Simulation summary

SmInSnBr6 [P312] was studied in r2SCAN+rVV10, where its unit cell volume equals 329.9 Å³ and its number of formula units Z equals 1.
Within MS-B86bl, β-USi2 [P6/mmm] is found to have a unit cell volume (Z = 1) of 52.13 Å³ and a volume per atom of 17.38 Å³.
cubic Pd3CoV12 [Fm-3] was studied in DFT-PBEsol, where its unit cell volume equals 836.8 Å³ and its number of atoms in the cell equals 64.
hexagonal InCu6Ni [P-6m2] was studied in PET-OMat-S (machine-learned potential), where its unit cell volume (Z = 1) equals 103.1 Å³ and its volume per atom equals 12.88 Å³.
Within DFT-HSE06, thortveitite-type In2Ge2O7 [C2/m] is found to have a unit cell volume of 285.3 Å³ and a number of atoms in the cell of 22.
orthorhombic Rh2W [Immm] was studied in LDA+SOC, where its unit cell volume (Z = 2) equals 83.32 Å³.
Within DFT-r2SCAN, monoclinic Al2TcMo2Nb3 [C2] is found to have a unit cell volume (16 atoms) of 255.7 Å³ and a volume per atom of 15.98 Å³.
GaSeCl [Pnnm] was studied in r2SCAN+rVV10, where its unit cell volume (Z = 4) equals 300.2 Å³.
Nb2CS MAX phase was studied in DFT-r2SCAN, where its unit cell volume equals 110.5 Å³, its number of formula units Z equals 2 and its volume per atom equals 13.81 Å³.
Within DFT (LDA), tetragonal Sn2NCl [P-4m2] is found to have a unit cell volume of 83.36 Å³ and a number of atoms in the cell of 4.
orthorhombic ordered Zr0.5Ti0.5Si2 [F222] was studied in PET-OMAD-S (machine-learned potential), where its unit cell volume equals 362.0 Å³, its number of atoms in the cell equals 24 and its volume per atom equals 15.08 Å³.
Within DFT-r2SCAN, monoclinic InTlNa2I4 [P2/m] is found to have a unit cell volume of 308.1 Å³ and a number of formula units Z of 1.
Within DFT-PBEsol, cubic Co4MoTi [F-43m] is found to have a unit cell volume (24 atoms) of 281.0 Å³.
LiPdCrO4 [Imma] was studied in r2SCAN+U, where its unit cell volume (28 atoms) equals 315.6 Å³.
Within MACE-MPA-0 (machine-learned potential), CuIn2Sn2 [C2/c] is found to have a unit cell volume (Z = 4) of 482.8 Å³ and a volume per atom of 24.14 Å³.
Na2Hg2CaBi2 [R-3m] was studied in SCAN+rVV10, where its unit cell volume (hexagonal axes) equals 605.1 Å³, its number of atoms in the cell equals 21 and its volume per atom equals 28.81 Å³.
Within DFT-r2SCAN, Sc11Ga20OsO48 [P1] is found to have a unit cell volume of 854.4 Å³ and a number of formula units Z of 1.
YAuCu [I4mm] was studied in DFT-r2SCAN, where its unit cell volume (Z = 2) equals 115.7 Å³.
La4PdPS2 [P2/m] was studied in HISS, where its unit cell volume equals 213.7 Å³, its number of formula units Z equals 1 and its volume per atom equals 26.71 Å³.
Within PET-OMat-S (machine-learned potential), monoclinic Pb3STeSe [C2/m] is found to have a unit cell volume of 737.4 Å³ and a number of atoms in the cell of 24.
SrInRhO4 [Pmc21] was studied in DFT-r2SCAN, where its unit cell volume (Z = 4) equals 346.9 Å³.
Within rev-vdW-DF2, trigonal ZrSSe [P3m1] is found to have a unit cell volume (3 atoms) of 72.02 Å³.
rhombohedral SnZn2GeO6 [R3] was studied in PET-OMat-S (machine-learned potential), where its unit cell volume (hexagonal axes, 30 atoms) equals 333.8 Å³.
Within DFT-PBE, trigonal ordered ZnS0.5Se0.5 [P3m1] is found to have a unit cell volume (4 atoms) of 87.15 Å³ and a volume per atom of 21.79 Å³.
Within DFT (LDA), alpha-NaFeO2-type BiKS2 is found to have a unit cell volume (hexagonal axes, Z = 3) of 307.0 Å³ and a volume per atom of 25.59 Å³.
Within r2SCAN+rVV10, monoclinic WTlRbS4 [P21/m] is found to have a unit cell volume (Z = 2) of 414.0 Å³ and a volume per atom of 29.57 Å³.
Within DFT-r2SCAN, orthorhombic PtSrBaH6 [Pbam] is found to have a unit cell volume (36 atoms) of 476.3 Å³.
NpAu2Ge2 [Fmmm] was studied in DFT-r2SCAN (remark: not the ground state), where its unit cell volume (Z = 4) equals 404.7 Å³.
Within SevenNet-0 (machine-learned potential), Co5Al4Si [P4/mmm] is found to have a unit cell volume (10 atoms) of 114.1 Å³.
beta1-ZnNi [P4/mmm] was studied in DFT-PBEsol, where its unit cell volume equals 22.97 Å³, its number of atoms in the cell equals 2 and its volume per atom equals 11.48 Å³.
orthorhombic Y3GeSe2 [Immm] was studied in r2SCAN+rVV10, where its unit cell volume (12 atoms) equals 292.3 Å³ and its volume per atom equals 24.36 Å³.
LaPd5Sb2 [Immm] was studied in DFT-r2SCAN, where its unit cell volume equals 320.3 Å³, its number of formula units Z equals 2 and its volume per atom equals 20.02 Å³.